LDA predicts that CrWN2 in Pmm2 (remark: doubtful) has a conventional cell volume of 35.67 Å³ and a number of atoms in the cell of 4.
PET-OMAD-S (machine-learned potential) predicts that MgCd2ZnS4 in P-42m has a unit cell volume (8 atoms) of 181.6 Å³ and a volume per atom of 22.70 Å³.
PET-MAD-S 1.6 (machine-learned potential) gives Sn2GeSi in Pmm2 a volume of the unit cell of 112.0 Å³ and a number of atoms in the cell of 4.
PBEsol gives Ag5Pd5Sn2 in Pmmm a cell volume (12 atoms) of 196.8 Å³.
PBE predicts that orthorhombic rubidium dihydrogen phosphate has a cell volume of 901.0 Å³, a number of atoms in the cell of 64 and a volume per atom of 14.08 Å³.
r2SCAN gives GdTaO4 in P2/c a unit cell volume (12 atoms) of 151.7 Å³.
PBE predicts that body-centered tetragonal zinc oxide has a cell volume V of 103.9 Å³ and a number of atoms in the cell of 8.
rigid-ion Morse (force field) gives strontium titanate in P63/mmc a unit cell volume (30 atoms) of 377.3 Å³.